Calculated properties

When Cr1 Cu2 Rb1 S4 (space group No. 40) is calculated with r²SCAN, the S 3p PDOS per atom integrated over occupied states is 4.7 and the occupied S 3p band center relative to the Fermi level is -3.49 eV. When Ni2 Pt1 Y2 (space group No. 71) is calculated with r²SCAN, the Y 4d PDOS per atom integrated over occupied states is 2.1, the occupied Y 4d band center relative to the Fermi level is -2.59 eV, the Ni 3d PDOS per atom integrated over occupied states is 8.9, the occupied Ni 3d band center relative to the Fermi level is -1.88 eV, the Pt 5d PDOS per atom integrated over occupied states is 9.0 and the occupied Pt 5d band center relative to the Fermi level is -3.65 eV. We ran r²SCAN on Fe2 Ga1 Rh4 Zn1 (space group No. 123) and found that its Ga 4s PDOS per atom integrated over occupied states is 1.2, its occupied Ga 4s band center relative to the Fermi level is -7.56 eV, its Ga 4p PDOS per atom integrated over occupied states is 2.4 and its occupied Ga 4p band center relative to the Fermi level is -4.13 eV. When ScMgNi10 (space group Pmmm) is calculated with r²SCAN, the Sc 3d PDOS per atom integrated over occupied states is 1.8, the occupied Sc 3d band center relative to the Fermi level is -2.51 eV, the Ni 3d PDOS per atom integrated over occupied states is 8.9 and the occupied Ni 3d band center relative to the Fermi level is -2.04 eV. When Br12 La7 Pt1 (space group No. 148) is calculated with r2SCAN+rVV10, the Br 4p PDOS per atom integrated over occupied states is 5.3 and the occupied Br 4p band center relative to the Fermi level is -5.11 eV. We ran r²SCAN on Au1 In4 Sr1 (space group No. 51) and found that its Au 5d PDOS per atom integrated over occupied states is 9.6, its occupied Au 5d band center relative to the Fermi level is -5.16 eV, its In 5s PDOS per atom integrated over occupied states is 1.3, its occupied In 5s band center relative to the Fermi level is -5.27 eV, its In 5p PDOS per atom integrated over occupied states is 2.1 and its occupied In 5p band center relative to the Fermi level is -3.16 eV. When Ba1 F7 Ga1 Mn1 (space group No. 15) is calculated with r2SCAN+U, the Ga 4p PDOS per atom integrated over occupied states is 0.6, the Ga 4p-band center vs. VBM (occupied states) is -5.78 eV, the F 2p PDOS per atom integrated over occupied states is 5.7 and the F 2p-band center vs. VBM (occupied states) is -4.28 eV. When Cu10 Hf1 La1 (space group No. 47) is calculated with r²SCAN, the Cu 3d PDOS per atom integrated over occupied states is 9.7 and the occupied Cu 3d band center relative to the Fermi level is -3.28 eV. When Ir9 Ni1 Rh2 (space group No. 123) is calculated with r²SCAN, the Ni 3d PDOS per atom integrated over occupied states is 8.7, the occupied Ni 3d band center relative to the Fermi level is -2.40 eV, the Rh 4d PDOS per atom integrated over occupied states is 8.1, the occupied Rh 4d band center relative to the Fermi level is -3.65 eV, the Ir 5d PDOS per atom integrated over occupied states is 7.8 and the occupied Ir 5d band center relative to the Fermi level is -3.78 eV. We ran r²SCAN on Ni2 P2 Sc1 (space group No. 129) and found that its Sc 3d PDOS per atom integrated over occupied states is 2.0, its occupied Sc 3d band center relative to the Fermi level is -2.83 eV, its Ni 3d PDOS per atom integrated over occupied states is 8.8, its occupied Ni 3d band center relative to the Fermi level is -2.93 eV, its P 3p PDOS per atom integrated over occupied states is 3.8 and its occupied P 3p band center relative to the Fermi level is -5.25 eV. We ran r2SCAN+rVV10 on C6H20N3O8P (space group No. 4) and found that its O 2p PDOS per atom integrated over occupied states is 5.0, its O 2p-band center vs. VBM (occupied states) is -2.89 eV, its N 2p PDOS per atom integrated over occupied states is 3.7 and its N 2p-band center vs. VBM (occupied states) is -5.95 eV. We ran r2SCAN+rVV10 on N1 S1 Ta1 (space group No. 166) and found that its Ta 5d PDOS per atom integrated over occupied states is 2.7, its Ta 5d-band center vs. VBM (occupied states) is -4.22 eV, its N 2p PDOS per atom integrated over occupied states is 4.1, its N 2p-band center vs. VBM (occupied states) is -4.42 eV, its S 3p PDOS per atom integrated over occupied states is 4.5 and its S 3p-band center vs. VBM (occupied states) is -2.37 eV. When Pt3 Sr1 (space group No. 166) is calculated with r²SCAN, the Pt 5d PDOS per atom integrated over occupied states is 9.1 and the occupied Pt 5d band center relative to the Fermi level is -3.15 eV. We ran r²SCAN on Au1 Pd3 Sn6 (space group No. 166) and found that its Pd 4d PDOS per atom integrated over occupied states is 9.3, its occupied Pd 4d band center relative to the Fermi level is -3.74 eV, its Au 5d PDOS per atom integrated over occupied states is 9.6, its occupied Au 5d band center relative to the Fermi level is -4.88 eV, its Sn 5s PDOS per atom integrated over occupied states is 1.5 and its occupied Sn 5s band center relative to the Fermi level is -7.30 eV. When Cu5 Ge1 Pd6 (space group No. 71) is calculated with r²SCAN, the Ge 4p PDOS per atom integrated over occupied states is 2.7 and the occupied Ge 4p band center relative to the Fermi level is -4.75 eV. We ran r2SCAN+rVV10 on C28H26Cu2N6S4 (space group No. 2) and found that its C 2p PDOS per atom integrated over occupied states is 2.6, its C 2p-band center vs. VBM (occupied states) is -6.19 eV, its S 3p PDOS per atom integrated over occupied states is 4.4 and its S 3p-band center vs. VBM (occupied states) is -3.57 eV.